{"compound": "Pd4GeSi", "space_group": "Pmc21", "method": "PBEsol", "volume of the unit cell [Å³]": 173.0, "number of formula units Z": 2}
{"compound": "MoWAl", "space_group": "I4mm", "method": "r2SCAN+SOC", "unit cell volume (Z = 2) [Å³]": 92.86, "volume per atom [Å³]": 15.48}
{"compound": "K3Sr5Ge4Ta4O24", "space_group": "P-6m2, #187", "method": "r2SCAN", "unit cell volume (Z = 1) [Å³]": 493.6, "volume per atom [Å³]": 12.34}
{"compound": "CuWS4", "space_group": "P2/c", "method": "r2SCAN+SOC", "unit cell volume (12 atoms) [Å³]": 221.1}
{"compound": "GaPO4", "space_group": "P6222, #180", "method": "r2SCAN", "unit cell volume [Å³]": 271.6, "number of atoms in the cell": 18}
{"compound": "InGaS2", "space_group": "P-1, #2", "method": "r2SCAN+rVV10", "cell volume V (8 atoms) [Å³]": 178.4, "volume per atom [Å³]": 22.30}
{"compound": "Sn2Sb3O10", "space_group": "C2/m", "method": "r2SCAN", "remark": "doubtful", "unit cell volume (30 atoms) [Å³]": 401.0, "volume per atom [Å³]": 13.37}
{"compound": "BiCuInSe4", "space_group": "P-3m1, #164", "method": "r2SCAN+rVV10", "unit-cell volume (14 atoms) [Å³]": 373.8}
{"compound": "Cs3Ca2NpS6", "space_group": "C2/m, #12", "method": "r2SCAN+rVV10", "unit cell volume [Å³]": 698.6, "number of atoms in the cell": 24, "volume per atom [Å³]": 29.11}
{"compound": "K4Ru(NO2)6", "space_group": "R-3, #148", "method": "r2SCAN", "conventional cell volume (hexagonal axes) [Å³]": 1060, "number of formula units Z": 3}
{"compound": "InAl3Sb4", "space_group": "Pmm2", "method": "r2SCAN", "unit cell volume (8 atoms) [Å³]": 237.2}
{"compound": "γ-TiAl", "method": "LDA", "volume of the conventional unit cell [Å³]": 30.71, "number of formula units Z": 1, "volume per atom [Å³]": 15.36}
{"compound": "Na2LuBiO4", "space_group": "I-4m2, #119", "method": "HSE06", "conventional cell volume (16 atoms) [Å³]": 221.9, "volume per atom [Å³]": 13.87}
{"compound": "C14H4S12", "space_group": "P-1, #2", "method": "rVV10", "unit cell volume [Å³]": 454.0, "number of formula units Z": 1, "volume per atom [Å³]": 15.13}
{"compound": "ScSCl", "space_group": "Pmmn, #59", "method": "SevenNet-0+D3(BJ) (machine-learned potential)", "unit cell volume (Z = 2) [Å³]": 137.0}
{"compound": "RbTaP2O8", "space_group": "C2/m, #12", "method": "HSE06", "cell volume V [Å³]": 393.0, "number of atoms in the cell": 24, "volume per atom [Å³]": 16.38}